Computed values

SevenNet-l3i5+D3(BJ) (machine-learned potential) predicts that CaAl2ZrO6 (R32) has a unit cell volume (hexagonal axes) of 294.9 Å³ and a number of atoms in the cell of 30.

DFT-HSE06 gives MnCo2 (Fd-3m) a cell volume of 308.4 Å³, a number of formula units Z of 8 and a volume per atom of 12.85 Å³.

DFT-r2SCAN predicts that silicon carbide (Imm2) has a volume of the unit cell of 130.7 Å³ and a number of formula units Z of 6.

r2SCAN+U+rVV10 predicts that cesium chromium trichloride (Cmcm) has a conventional cell volume of 546.8 Å³ and a number of formula units Z of 4.

DFT (LDA) predicts that Zn2SeTe (P3m1) has a volume of the conventional unit cell of 98.24 Å³ and a number of formula units Z of 1.

r2SCAN+rVV10 predicts that Ba3P (Cmcm) has a cell volume (Z = 4) of 678.9 Å³ and a volume per atom of 42.43 Å³.

DFT-r2SCAN gives Sr4NiRe2O12 (R-3m) a volume of the unit cell (hexagonal axes) of 705.1 Å³ and a number of formula units Z of 3.

DFT-r2SCAN predicts that Th2FeC2 (I4/mmm) has a cell volume V of 180.3 Å³ and a number of formula units Z of 2.

DFT-r2SCAN gives Ti3Cr2Si3 (P63/mcm) a unit cell volume (16 atoms) of 218.9 Å³.

DFT-PBEsol gives La2NiCu (Amm2) a unit cell volume (Z = 2) of 182.8 Å³ and a volume per atom of 22.85 Å³.

MS1 gives GeSi2 (P3m1) a volume of the unit cell (6 atoms) of 125.4 Å³.

DFT-PBEsol gives Nb2WMo2 (C2/m) a unit cell volume (Z = 2) of 161.7 Å³ and a volume per atom of 16.17 Å³.

DFT-PBEsol predicts that Sc3ZnN (Cmcm) has a volume of the conventional unit cell (Z = 4) of 330.3 Å³.

vdW-DF-cx predicts that zinc-blende gallium phosphide has a unit-cell volume of 161.9 Å³, a number of formula units Z of 4 and a volume per atom of 20.23 Å³.

DFT-PBEsol predicts that copper diselenide (P63/mmc) has a unit cell volume of 120.6 Å³ and a number of formula units Z of 2.

SOGGA gives MgCoO2 (P4/mmm) (remark: not the ground state) a volume of the conventional unit cell (Z = 1) of 35.86 Å³.